| Formula | Space group | Method | Result |
|---|---|---|---|
| CsF₇Mn₂Na₂ | I4/mmm, tetragonal | PBE+U | unit cell volume 382.1 Å³; number of atoms in the cell 24 |
| MgMn₃Te₄ | P-4m2, tetragonal | r²SCAN+rVV10 | unit cell volume 251.9 Å³; number of formula units Z 1 |
| KNa2BN2 | I4/mmm | rSCAN | unit cell volume 181.0 Å³; number of formula units Z 2 |
| Mg3CdZn2Te6 | P3m1 | GGA-PBEsol | unit cell volume (12 atoms) 380.1 Å³ |
| Ba₃Fe₂PbSe₉ | P-3m1, trigonal | r²SCAN | unit cell volume 426.8 Å³; number of formula units Z 1 |
| In₄NbRh₅ | P4/mmm, tetragonal | GGA-PBEsol | unit cell volume 160.7 Å³; number of formula units Z 1; volume per atom 16.07 Å³ |
| As₃Be₄Na | R-3m, rhombohedral | PET-OMat-S (machine-learned potential) | unit cell volume (hexagonal axes) 387.7 Å³; number of atoms in the cell 24 |
| ClK₃O₄ | I4/mmm, tetragonal | GGA-PBEsol | unit cell volume (Z = 2) 326.9 Å³ |
| Al₅Mo₃ | P4/mmm, tetragonal | LDA | unit cell volume (Z = 1) 116.0 Å³ |
| GeLi₃ | Fm-3m, cubic | MACE-MPA-0 (machine-learned potential) | unit cell volume 241.7 Å³; number of atoms in the cell 16 |
| FeLiP | P4/nmm, tetragonal | r²SCAN+rVV10 | unit cell volume 82.80 Å³; number of formula units Z 2 |
| In2AlGaTe2Se2 | P1 | PET-MAD-S 1.6 (machine-learned potential) | unit cell volume 240.4 Å³; number of formula units Z 1 |
| monoclinic lanthanum niobate | - | r²SCAN | unit cell volume (24 atoms) 335.3 Å³ |
| AlCu₂Pt₃ | Cmmm, orthorhombic | r²SCAN | unit cell volume 327.8 Å³; number of atoms in the cell 24; volume per atom 13.66 Å³ |
| Ir₂RhW | Cmcm, orthorhombic | PET-OMat-S (machine-learned potential) | unit cell volume (16 atoms) 233.3 Å³ |
| InAlPSb | P3m1 | PET-OMAD-S (machine-learned potential) | unit cell volume 215.8 Å³; number of formula units Z 2; volume per atom 26.98 Å³ |
| dimorphite (As4S3) | Pnma | r²SCAN+D4 | unit cell volume (Z = 4) 753.5 Å³; volume per atom 26.91 Å³ |
| ordered Hf₀.₈Ti₀.₂C | I4/m, tetragonal | MACE-MPA-0 (machine-learned potential) | unit cell volume (20 atoms) 243.9 Å³; volume per atom 12.19 Å³ |
| Cs2SeCl4Br2 | I4/mmm | PET-OMat-S (machine-learned potential) | unit cell volume 638.8 Å³; number of atoms in the cell 18; volume per atom 35.49 Å³ |
| SnAs2Te4 | I-4m2 | r²SCAN | unit cell volume 420.6 Å³; number of formula units Z 2; volume per atom 30.04 Å³ |
| GeF2 | P212121 | LDA | unit cell volume (Z = 4) 166.2 Å³; volume per atom 13.85 Å³ |
| PbZn | Pm-3m, cubic | PET-OMAD-S (machine-learned potential) | unit cell volume 45.67 Å³; number of atoms in the cell 2; volume per atom 22.84 Å³ |
| CuNiSb₂ | P-3m1, trigonal | WC | unit cell volume 72.44 Å³; number of formula units Z 1 |
| SSeZn₂ | P3m1, trigonal | Stillinger-Weber (force field) | unit cell volume 170.6 Å³; number of formula units Z 2; volume per atom 21.33 Å³ |